Formula & Space group & Method & Result \\
\hline
barium lanthanum zinc oxide (BaLa$_2$ZnO$_5$) & I4/mcm & r²SCAN & unit cell volume 552.6 Å³; number of formula units Z 4; volume per atom 15.35 Å³ \\
stannite-type CuMn2InSe4 & I-42m & B3LYP & unit cell volume 422.4 Å³; number of formula units Z 2 \\
MgSc6Cu5 & Cmmm & GGA-PBEsol & unit cell volume 416.2 Å³; number of atoms in the cell 24 \\
B2 AgCd & - & WC & unit cell volume 36.34 Å³; number of atoms in the cell 2; volume per atom 18.17 Å³ \\
P$_8$Se$_{11}$S & P1 & rev-vdW-DF2 & unit cell volume 481.1 Å³; number of formula units Z 1; volume per atom 24.06 Å³ \\
TiPt2S2Se4 & Cm & PBE+D3(BJ) & unit cell volume (18 atoms) 358.7 Å³ \\
SbIn$_3$S$_4$Te$_2$ & Cm & HSE & unit cell volume 662.7 Å³; number of formula units Z 2 \\
thallium plutonium bromide (TlPu$_2$Br$_6$) & P$\bar{3}$1m & r²SCAN+U & unit cell volume (Z = 1) 355.9 Å³; volume per atom 39.54 Å³ \\
NbLi7 & Fm-3m & PET-OMat-S (machine-learned potential) & unit cell volume 603.0 Å³; number of atoms in the cell 32 \\
Te & Pm$\bar{3}$m & revTPSS & unit cell volume (1 atom) 31.86 Å³ \\
In$_4$PAs$_3$ & Amm2 & optB88-vdW & unit cell volume (16 atoms) 466.9 Å³; volume per atom 29.18 Å³ \\
zirconium mercury sulfide (ZrHgS$_2$) & R$\bar{3}$m & GGA-PBEsol & unit cell volume (hexagonal axes) 282.5 Å³; number of atoms in the cell 12 \\
rubidium zinc copper chloride (Rb$_2$ZnCuCl$_6$) & P$\bar{3}$m1 & GGA-PBEsol & unit cell volume (Z = 1) 244.7 Å³ \\
TiTaRu4AlSi & P4/mmm & HSE & unit cell volume (8 atoms) 110.1 Å³ \\
CdBe15S16 & I-43m & r²SCAN & unit cell volume 961.9 Å³; number of formula units Z 2; volume per atom 15.03 Å³ \\
defect chalcopyrite HgGa$_2$S$_4$ & - & MACE-MPA-0 (machine-learned potential) & unit cell volume 334.6 Å³; number of atoms in the cell 14 \\
C$_{16}$H$_{28}$Co$_2$N$_2$O$_{22}$P$_4$ & P$\bar{1}$ & r²SCAN+rVV10 & unit cell volume 671.9 Å³; number of atoms in the cell 74; volume per atom 9.080 Å³ \\
Ca3Zn2Ga & P-3m1 & r²SCAN & unit cell volume (Z = 2) 292.6 Å³ \\
In$_2$GeS & I$\bar{4}$2d & HSE06+D3 & unit cell volume (Z = 4) 427.7 Å³; volume per atom 26.73 Å³ \\
AuAsO$_2$ & P2$_1$/m & OFR2 & unit cell volume 117.0 Å³; number of atoms in the cell 8 \\
SnP3 & R-3m & r²SCAN & unit cell volume (hexagonal axes) 511.0 Å³; number of atoms in the cell 24 \\
TaWSi4 & P4/mmm & r²SCANh & unit cell volume 83.04 Å³; number of formula units Z 1; volume per atom 13.84 Å³ \\
titanium ruthenium arsenide (TiRuAs) & P$\bar{6}$2m & HSE & unit cell volume 131.9 Å³; number of formula units Z 3; volume per atom 14.65 Å³ \\
tantalum tin selenide (TaSnSe$_4$) & P2/m & DFT-LDA & unit cell volume (6 atoms) 141.7 Å³; volume per atom 23.61 Å³ \\